First-principles data

[the study of doping limits (r²SCAN+rVV10, against HSE06's band edges)] Zn2MgSe2S in Cmc21, orthorhombic: n-type dopability limit below the conduction-band minimum (CBM) = 0.12 eV, p-type Fermi-level pinning energy above the valence-band maximum = -0.19 eV
[the study of doping limits (r²SCAN, against HSE06's band edges)] Cs4In5TaSe12 (cesium indium tantalum selenide) in I-42m, tetragonal: n-type dopability limit below the conduction-band minimum (CBM) = 0.58 eV
[the study of doping limits (r²SCAN, against HSE06's band edges)] MgZn2Te3 (magnesium zinc telluride) in Cc, monoclinic: n-type dopability limit below the conduction-band minimum (CBM) = 0.38 eV, p-type Fermi-level pinning energy above the valence-band maximum = -0.22 eV, min(n-type doping limit below CBM, p-type doping limit above VBM) = -0.22 eV
[the study of doping limits (r²SCAN+rVV10, against HSE06's band edges)] Tl2HfTe3 (thallium hafnium telluride) in P21/m, monoclinic: n-type dopability limit below the conduction-band minimum (CBM) = -0.14 eV, p-type Fermi-level pinning energy above the valence-band maximum = -1.03 eV